Calculated properties

Compound, Symmetry, System, Functional, Result
AlInP2Se8, P222, -, optB86b-vdW, net magnetic moment μ 0.00 μB/atom
rock-salt YAs, Fm-3m, "-4.5% biaxial strain in the (001) plane, other dimensions held", PBEsol, energy difference ΔE with respect to the unstrained lattice 78.42 meV atom⁻¹; average in-plane stress (tensile positive) -13.34 GPa
KAsS2, R-3m, -, PBEsol, lowest zone-center optical phonon frequency (negative if imaginary) 57.11 cm⁻¹
Zn3Li2NaP3, R3m, -, r²SCAN+rVV10, density ρ 3.85 g cm⁻³; energy relative to competing phases 103 meV atom⁻¹; E_coh 2.73 eV per atom
WTaNaO6, R3, -, r2SCAN, net magnetic moment μ 0.00 μB/atom
TlCa2, P6_3/mmc, -, r2SCAN, net magnetic moment μ 0.00 μB/atom
GaInSSe, R3m, "nanosheet, 2L", PET-OMat-S+D3(BJ) (machine-learned potential), cleaving energy 0.31 J/m²
PtRhKSb2, P4/nmm, -, r2SCAN, net magnetic moment μ 0.00 μB/atom
Fe2SmBaO5, P4/mmm, -, r2SCAN, formation energy from the elements -2.55 eV per atom
LiEu3N2, P-3m1, -, r2SCAN, mean atomic volume 22.5 Å^3/atom
wurtzite ZnS, -, +3% (0001) biaxial strain, Stillinger-Weber (force field), energy difference ΔE with respect to the unstrained lattice 10.56 meV atom⁻¹; average in-plane stress (tensile positive) 3.063 GPa
WTlCl6, I-4m2, -, r2SCAN, mean atomic volume 30.0 Å^3/atom